* Ni16Ge15Te (space group Pm, #6): a learned potential, harmonic, on a structure that the potential relaxed and DFT didn't ω_upper/ω_lower of the lowest phonon gap (MLIP, 1 if none) 1, vibrational zero-point energy calculated with a machine learning force field 33.9 meV per atom, vibrational entropy at 298 K by a learned potential 986 J/(mol K)